crystal & space group & system & functional & ε(+1/-1) − E$_v$ [eV] & E$_c$ − ε(+1/-1) [eV] \\
\hline
AgAl3As2Se2 & P-4m2 & interstitial H & DFT-HSE06 & 1.05 & 1.02 \\